[r2SCAN+U] Mn2VO3(PO4) (Cm): formation energy per atom = -2.41 eV atom⁻¹
[r2SCAN+U] NaMo2O2(PO4)(P2O7) (P21/c): electron occupation of the 4d subshell per molybdenum atom = 3.5, DOS-weighted average of E − E_VBM over occupied Mo 4d states = -4.74 eV, electron occupation of the 3p subshell per phosphorus atom = 1.1, DOS-weighted average of E − E_VBM over occupied P 3p states = -6.47 eV, electron occupation of the 2p subshell per oxygen atom = 4.9, DOS-weighted average of E − E_VBM over occupied O 2p states = -4.13 eV
[r2SCAN+SOC] γ-ZrNiH3 (remark: The undoped crystal's own electrons and holes change the coefficient by 10 μV/K or more up to 10²¹ per cm³ at 300 K, up to 10²¹ at 600 K and up to 10²¹ at 900 K, and the second set's often at heavier doping and lower temperature too. Those values hang on the overlap, and on giving electrons and holes the same relaxation time. r2SCAN can close a real gap): undoped electrical conductivity over relaxation time along the c axis at 300 K = 330 ×10¹⁸ per Ω m s, undoped electrical conductivity over relaxation time along the c axis at 600 K = 330 ×10¹⁸ per Ω m s, undoped electrical conductivity over relaxation time along the c axis at 900 K = 330 ×10¹⁸ per Ω m s
[r2SCAN+U+rVV10] ilmenite-type MnGeO3 (R-3): D_calc = 5.61 g/cm3 [measured: MnGeO3 (orthopyroxene (enstatite type), Pbca): density = 4.777 g/cm³ (X-ray lattice constants)]
[r2SCAN+U] Cu2OF2 (Fddd): critical temperature for antiferromagnetic order = 43 K, mean-field transition temperature TMF = 77 K, ΘCW = -25 K, spin wave (SW) bandwidth WSW = 51 meV, maximum magnon velocity = 20 km s⁻¹
[r2SCAN+rVV10] Pb2RuCl8 (C2/m): mean atoms-in-molecules (AIM) basin volume for Pb = 23.4 Å3, mean atoms-in-molecules (AIM) basin volume for Ru = 12.5 Å3, mean atoms-in-molecules (AIM) basin volume for Cl = 29.2 Å3
[DFT (r2SCAN)] V12Sn3Sb (Pmmm): V 3d contribution to N(EF) in states per eV per V atom = 0.72, Sn 5s contribution to N(EF) in states per eV per Sn atom = 0.008, Sn 5p contribution to N(EF) in states per eV per Sn atom = 0.087, Sb 5s contribution to N(EF) in states per eV per Sb atom = 0.006, Sb 5p contribution to N(EF) in states per eV per Sb atom = 0.067
[r2SCAN+U] Rb2BaNp2O7 (I4/mmm): maximum spin moment within an atomic sphere = 1.73 μB, energy of the lowest competing magnetic order relative to the lowest altermagnetic order = -0.2 meV per magnetic atom
[DFT (r2SCAN)] Li3NpHf2S6 (C2/m): closest Li–S contact distance = 2.54 Å, closest Hf–S contact distance = 2.59 Å, closest Np–S contact distance = 2.76 Å
[DFT (r2SCAN)] CaMgCuAl (C2/m): closest Cu–Al contact distance = 2.51 Å, closest Mg–Cu contact distance = 2.68 Å, closest Ca–Cu contact distance = 2.99 Å
[hybrid DFT (HSE06)] SrAl4O7 (strontium dialuminate) (C2/c): calculated band gap = 5.55 eV [measured: SrAl4O7 (C2/c): optical gap = 5.11 eV (powder, doped with 15% Dy3+, combustion synthesis, UV absorption)]
[DFT (r2SCAN)] La8PtGa2 (C2/m): closest La–Pt contact distance = 3.03 Å, closest La–Ga contact distance = 3.17 Å